First-principles data

Ba3CuNb2O9 (space group C2/m) was studied in r2SCAN+U, where its magnetic moment per atom equals 0.0 μB per atom.
C5H5Cl2Ru (space group C2/c) was studied in r2SCAN+rVV10, where its E above hull equals 145 meV per atom, its cohesive energy (E_coh) equals 4.73 eV/atom and its density equals 2.55 g cm⁻³.
Within r2SCAN+rVV10, the L12 trinickel silicide (100)/β-NaN3 (01-12) interface is found to have a shortest film–substrate distance of 1.95 angstrom and a dipole potential step across the interface of 2.07 eV.
Within r²SCAN, Pt7Pd6Y4 (space group Im-3m) is found to have an interband contribution to ε_2 at 0.5 eV of 23, an interband contribution to ε_2 at 0.75 eV of 24, an interband contribution to ε_2 at 1 eV of 26, an interband contribution to ε_2 at 1.25 eV of 27, an interband contribution to ε_2 at 1.5 eV of 31 and an interband contribution to ε_2 at 2 eV of 26.
Within r2SCAN+U, Ca2CrAsO6 (space group P21/m) is found to have a max. atomic-sphere spin moment m_s of 2.33 μ_B, an average spin splitting in the highest 1 eV of occupied states of 0.010 eV, a mean spin-splitting energy over the first 1 eV of the unoccupied bands of 0.017 eV and an energy change from the most favourable altermagnetic order to the most favourable competing order of 2.1 meV per magnetic atom.
melt-quenched amorphous aluminum niobium magnesium hafnium oxide (Al0.38Nb0.3Mg0.18Hf0.14O1.78) was studied in r2SCAN+rVV10 (remark: a learned potential made the glass), where its harmonic heat capacity at 500 K equals 0.623 kJ/(kg K) and its harmonic heat capacity at 600 K equals 0.650 kJ/(kg K).
Within r²SCAN, W3V3Ge2 (space group R32) is found to have a bulk modulus K of 244 GPa.
Within r2SCAN+rVV10, CeAg2NaCl8 (space group P2/m) is found to have an E above hull of 42 meV per atom, a cohesive energy (E_coh) of 3.40 eV/atom and a density of 3.56 g cm⁻³.
Ge2Bi2Te5 (space group Cm) was studied in WC, where its theoretical minimum direct band gap equals 0.334 eV.
dwornikite (NiSO4·H2O) was studied in r2SCANh, where its spin magnetic moment μ_S on the nickel atom equals 1.73 μ_B.
NdLiGeO4 (space group Pbcn) was studied in r²SCAN, where its bulk modulus K equals 137 GPa.
PtSrS3 (space group Pnma) was studied in r²SCAN, where its b-axis electron effective mass equals 0.38 m₀, its effective electron mass in the c direction equals 4.1 m₀ and its electron effective mass along a equals 5.7 m₀.
Within r2SCAN+U, HfNiZnO4 (space group Imma) is found to have a valence-band separation E_v1 − E_v2 within the VBM spin channel of 0.16 eV.
Within r2SCAN+rVV10, Al2InCsI8 (space group R-3) is found to have a V/N of 43 Å³/atom.
BiIn12Mg3 (space group P4/mmm) was studied in r²SCAN, where its density equals 6.82 g cm⁻³.
Within r2SCAN with HSE06 band edges, a silicon vacancy (V_Si) in wurtzite-derived ZnSiN2 (remark: further charges may be stable) is found to have a number of unpaired electrons per defect of charge -4 of 0.00.
Within r2SCAN+rVV10, C7H9N2O4P (space group P-1) is found to have an energy spacing of the two uppermost valence bands of 0.03 eV.
Within r²SCAN, NbP (space group P-6m2) is found to have a shear modulus of 119 GPa and a modulus of elasticity in tension of 296 GPa.
The (001) surface of LaHoTi2O5S2 (space group I4mm) was studied in r²SCAN, where its surface energy γ equals 0.3 J/m2.
Within r2SCAN+rVV10 and r2SCAN, ZnIn2Te2Se2 (space group C2) is found to have a ν of the strongest IR band of 193 cm-1, an IR intensity of the most intense mode of 248 km/mol, an infrared intensity sum of 1124 km/mol and a wavenumber of the highest-lying longitudinal polar phonon of 217 cm-1.
HgCu2SiSe4 (space group I-42m) (-4.5% biaxial strain in the (001) plane) was studied in HSE06, where its V/N equals 22 Å³/atom.
In6Pt4Y (space group I-42m) was studied in r²SCAN, where its shear modulus equals 52.8 GPa, its modulus of elasticity in tension equals 137 GPa, its lateral contraction ratio ν equals 0.29, its density equals 10.7 g cm⁻³, its bulk modulus (K) equals 110 GPa and its A_U equals 0.20.
Within r2SCAN+rVV10, delafossite YbTlSe2 is found to have a magnetic moment per atom of 0.0 μB per atom.
a trigonal titanium ditelluride (0001) contact to cubic sodium fluoride (100) was studied in r2SCAN+rVV10 with HSE06 band edges (remark: this method failed a lab check: a barrier's change between two metals on one substrate), where its n-type SBH equals 5.10 eV and its p-type SBH equals 3.73 eV.
Fe3La2B5 (space group C2) was studied in r²SCAN, where its La 5d partial density of states at the Fermi level per eV per La atom equals 0.43, its La 4f partial density of states at the Fermi level per eV per La atom equals 0.054, its Fe 3d partial density of states at the Fermi level per eV per Fe atom equals 0.69 and its B 2p partial density of states at the Fermi level per eV per B atom equals 0.12.
Within r2SCAN+U, Pu2ThO6 (space group P-3m1) is found to have a formation enthalpy of -3.8 eV/atom.
Holes in ZrSiTe (space group P4/nmm) was studied in HSE06 with spin–orbit coupling, where its thermoelectric power (TEP) at 600 K with doping of 1e+18 per cubic centimetre equals -9 μV K⁻¹, its thermoelectric power (TEP) at 600 K with doping of 1e+19 per cubic centimetre equals -9 μV K⁻¹ and its thermoelectric power (TEP) at 600 K with doping of 1e+20 per cubic centimetre equals -10 μV K⁻¹.
CaBaF4 (space group P4/mmm) was studied in r²SCAN, where its conduction-band density-of-states effective mass equals 0.68 m₀, its effective DOS N_c (T = 300 K) equals 1.4e+19 cm^-3, its energy separation to the next conduction band equals 1.63 eV, its hole effective mass m_p* equals 2.9 m₀, its density of states effective mass of holes equals 8.6 m₀ and its effective valence band density of states (300 K) equals 6.3e+20 cm^-3.
Within r2SCAN+rVV10, In2TeS2 (space group I41md) is found to have a theoretical band-gap energy of 2.0 eV.
CrMoIr2 (space group P2/m) was studied in PET-OMat-S (machine-learned potential) (remark: without LO-TO splitting), where its highest Γ-point phonon frequency equals 242 cm-1.
Within r2SCAN+U+rVV10, (NH4)2Be2NiF8·6H2O (space group P21/c) is found to have an E above hull of 0.0 meV per atom and a density of 1.92 g cm⁻³.
Within r2SCAN+U+rVV10, Be2CoBr6 (space group C2/c) is found to have a shortest Be–Br distance of 2.18 angstrom and a shortest Co–Br distance of 2.42 angstrom.